Simulation summary

When a cadmium-site vacancy ($\mathrm{V_{Cd}}$) in CdMg$_3$Te$_4$ (P-4m2) is calculated with r²SCAN+rVV10 with HSE06 band edges (remark: further charges may be stable), the unpaired electrons (charge +2) is 0.00, the unpaired electrons (charge -1) is 1 and the unpaired electrons (charge -2) is 0.00.

When Pd$_2$Ni$_2$TiHf$_2$As$_4$ (Pm) is calculated with r²SCAN, the field gradient Vzz (Ti) is -2.24 ×10²¹ V/m², the field gradient's asymmetry (Ti) is 0.56, the quadrupole coupling size (Ti) is 13.4 MHz and the highest NQR line (Ti) is 2.77 MHz.

We ran r²SCAN on chalcopyrite AlCuS$_2$ (I-42d) and found that its powder d is 4.61 pm/V, its largest d with pump and harmonic polarised alike is 6.29 pm/V and its Miller ratio is 0.037 pm/V.

We ran r²SCAN on InZnRh$_2$ (P4/mmm) and found that its field gradient Vzz (In) is 0.98 ×10²¹ V/m², its field gradient's asymmetry (In) is 0.00, its quadrupole coupling size (In) is 18.2 MHz and its highest NQR line (In) is 3.04 MHz.